Simulation summary

K2BiVO6 (Pnma) was studied in r²SCAN, where its mass per unit volume equals 4.22 g/cc, its formation energy ΔEcp relative to the most competing phases equals 43 meV per atom and its cohesive energy equals 4.46 eV per atom.
Within r²SCAN, NaYBi2MgI12 (P312) is found to have a mass per unit volume of 4.68 g/cc, a formation energy ΔEcp relative to the most competing phases of 1 meV per atom and a cohesive energy of 2.59 eV per atom.